Task: estimate the r2SCAN result for Sr$_2$Pd$_{12}$Ga$_7$ (space group P-6).
Answer: mass density 9.03 g/cm³, energy relative to competing phases 35 meV per atom, cohesive energy E$_c$ 4.17 eV atom⁻¹ and total density of states (TDOS) at E$_F$ 0.33 per eV per atom

Q: What does r2SCAN+rVV10 give for Na3VO4 (space group Pmn21)?
A: The mass density is 2.65 g/cm³, the energy relative to competing phases is -75 meV per atom and the cohesive energy E$_c$ is 4.83 eV atom⁻¹.
In the lab, Na3VO4 (cubic) shows a density of 2.722 g/cm³.

Task: estimate the PBEsol result for CO$_2$ (space group P4$_3$2$_1$2).
Answer: mass density 3.219 g/cm³, ⟨d$_{NN}$⟩ 1.374 angstrom, cell length a 4.029 angstrom, lattice constant c 5.596 angstrom and average distance from the C site to its 4 nearest neighbors 1.396 angstrom
As measured, CO2 (solid, Pa-3) has a density of 1595.2 kg/m³ (173.15 K, solid at equilibrium with its vapour).

Task: estimate the r2SCAN result for YIn2Sn2 (space group Cmcm).
Answer: mass density 7.10 g/cm³

Q: What does r2SCAN+rVV10 give for HfNiBi (space group F-43m)?
A: The mass density is 12.51 g/cm³, the energy relative to competing phases is 142 meV per atom, the cohesive energy E$_c$ is 4.97 eV atom⁻¹ and the total density of states (TDOS) at E$_F$ is 0.55 per eV per atom.

Task: estimate the r2SCAN result for orthorhombic CaZrO$_3$.
Answer: mass density 4.62 g/cm³, energy relative to competing phases -20 meV per atom and cohesive energy E$_c$ 6.85 eV atom⁻¹
When it is measured, the density is 4.621 g/cm³ (perovskite type, X-ray cell volume).

Q: What does r2SCAN give for a-Co–Fe–B–P (58 at.% Co, 5 at.% Fe, 12 at.% B and 25 at.% P) (remark: a learned potential made the glass)?
A: The ρ is 7.34 g/cm³.

Q: What does r2SCAN+rVV10 give for TlIn$_5$GaO$_9$F$_3$ (space group P1)?
A: The mass density is 7.45 g/cm³ and the energy relative to competing phases is 24 meV per atom.

Task: estimate the r2SCAN result for Nb$_6$Sn$_2$As (space group P-62m).
Answer: mass density 8.607 g/cm³, ⟨d$_{NN}$⟩ 2.700 angstrom, cell length a 7.511 angstrom, lattice constant c 3.435 angstrom and average distance from the Nb site to the atoms in its nearest-neighbour shell 3.008 angstrom

Q: What does r2SCAN give for In$_2$Ga$_2$BN$_5$ (space group I-4m2)?
A: The mass density is 6.433 g/cm³, the ⟨d$_{NN}$⟩ is 1.915 angstrom, the cell length a is 3.141 angstrom, the lattice constant c is 23.55 angstrom and the average distance from the N site to the atoms in its nearest-neighbour shell is 1.935 angstrom.

Q: What does r2SCAN+rVV10 give for melt-quenched amorphous Ge–Te–S (36 at.% Ge, 39 at.% Te and 25 at.% S) (remark: a learned potential made the glass)?
A: The ρ is 4.555 g/cm³, the E-modulus is 22.856 GPa, the average coordination number Z is 2.727, the mean bond length is 2.496 angstrom and the energy of formation from the elements is -0.071 eV atom⁻¹.

Task: estimate the PBEsol result for YIrAl (space group Pnma).
Answer: mass density 9.12 g/cm³, energy relative to competing phases -18 meV per atom and total density of states (TDOS) at E$_F$ 0.59 per eV per atom